Simulation summary

r2SCAN shifted to the HSE06 gap gives AgAlCaF<sub>6</sub> [P-31c] a refractive index extrapolated to infinite wavelength of 1.47, a high-frequency dielectric constant ε<sub>∞</sub> of 2.16, a refractive index at 589 nm of 1.48, a long-wavelength Δn of 0.017, an optical birefringence at 589 nm of 0.018 and an Abbe number (ν<sub>d</sub>) of 88.
r2SCAN shifted to the HSE06 gap predicts that zinc chromate [P2<sub>1</sub>/c] has a refractive index extrapolated to infinite wavelength of 2.19, a high-frequency dielectric constant ε<sub>∞</sub> of 4.80, a refractive index at 589 nm of 2.31, a long-wavelength Δn of 0.031, an optical birefringence at 589 nm of 0.035 and an Abbe number (ν<sub>d</sub>) of 14.
r2SCAN+rVV10 shifted to the HSE06 gap gives Ag<sub>3</sub>ClS<sub>3</sub>Te [R3m] a refractive index extrapolated to infinite wavelength of 2.49, a high-frequency dielectric constant ε<sub>∞</sub> of 6.19, a refractive index at 589 nm of 2.75, a long-wavelength Δn of 0.179, an optical birefringence at 589 nm of 0.286 and a direct absorption onset at α = 1 μm⁻¹ of 2.49 eV.
r2SCAN+rVV10 shifted to the HSE06 gap gives C<sub>6</sub>F<sub>4</sub>I<sub>2</sub> [P2<sub>1</sub>/c] a refractive index extrapolated to infinite wavelength of 1.86, a high-frequency dielectric constant ε<sub>∞</sub> of 3.48, a refractive index at 589 nm of 1.92, a long-wavelength Δn of 0.367, an optical birefringence at 589 nm of 0.413 and an Abbe number (ν<sub>d</sub>) of 21.
r2SCAN shifted to the HSE06 gap with spin–orbit coupling predicts that CsIN [C2/m] has a refractive index extrapolated to infinite wavelength of 1.59, a high-frequency dielectric constant ε<sub>∞</sub> of 2.53, a refractive index at 589 nm of 1.62, a long-wavelength Δn of 0.058, an optical birefringence at 589 nm of 0.060 and an Abbe number (ν<sub>d</sub>) of 32.
r2SCAN+rVV10 shifted to the HSE06 gap predicts that Cs<sub>3</sub>Te<sub>6</sub>TmY<sub>2</sub> [C2/m] has a refractive index extrapolated to infinite wavelength of 2.45, a high-frequency dielectric constant ε<sub>∞</sub> of 6.02, a refractive index at 589 nm of 2.72, a long-wavelength Δn of 0.097, an optical birefringence at 589 nm of 0.179 and a direct absorption onset at α = 1 μm⁻¹ of 2.87 eV.
r2SCAN shifted to the HSE06 gap gives BCa<sub>3</sub>O<sub>3</sub>Sb [P6<sub>3</sub>/mmc] a refractive index extrapolated to infinite wavelength of 2.25, a high-frequency dielectric constant ε<sub>∞</sub> of 5.06, a refractive index at 589 nm of 2.43, a long-wavelength Δn of 0.060, an optical birefringence at 589 nm of 0.107 and an Abbe number (ν<sub>d</sub>) of 8.2.
r2SCAN shifted to the HSE06 gap predicts that AgCuLi<sub>2</sub>S<sub>2</sub> [Ibam] has a refractive index extrapolated to infinite wavelength of 2.27, a high-frequency dielectric constant ε<sub>∞</sub> of 5.17, a refractive index at 589 nm of 2.38, a long-wavelength Δn of 0.014, an optical birefringence at 589 nm of 0.019 and an Abbe number (ν<sub>d</sub>) of 16.
r2SCAN shifted to the HSE06 gap gives Be<sub>2</sub>H<sub>6</sub>Mg [Ibam] a refractive index extrapolated to infinite wavelength of 1.68, a high-frequency dielectric constant ε<sub>∞</sub> of 2.83, a refractive index at 589 nm of 1.71, a long-wavelength Δn of 0.035, an optical birefringence at 589 nm of 0.039 and an Abbe number (ν<sub>d</sub>) of 34.
r2SCAN+rVV10 shifted to the HSE06 gap predicts that CdCsHoTe<sub>3</sub> [Cmcm] has a refractive index extrapolated to infinite wavelength of 2.53, a high-frequency dielectric constant ε<sub>∞</sub> of 6.42, a refractive index at 589 nm of 2.80, a long-wavelength Δn of 0.170, an optical birefringence at 589 nm of 0.258 and a direct absorption onset at α = 1 μm⁻¹ of 2.35 eV.
r2SCAN shifted to the HSE06 gap gives InS<sub>3</sub>YZn [Cmcm] a refractive index extrapolated to infinite wavelength of 2.53, a high-frequency dielectric constant ε<sub>∞</sub> of 6.39, a refractive index at 589 nm of 2.72, a long-wavelength Δn of 0.053, an optical birefringence at 589 nm of 0.064 and a direct absorption onset at α = 1 μm⁻¹ of 2.90 eV.
r2SCAN+U+rVV10 shifted to the HSE06 gap gives TlMnNpCl6 [P-31c] a refractive index extrapolated to infinite wavelength of 1.77, a high-frequency dielectric constant ε<sub>∞</sub> of 3.13, a refractive index at 589 nm of 1.80, a long-wavelength Δn of 0.042, an optical birefringence at 589 nm of 0.050 and an Abbe number (ν<sub>d</sub>) of 34.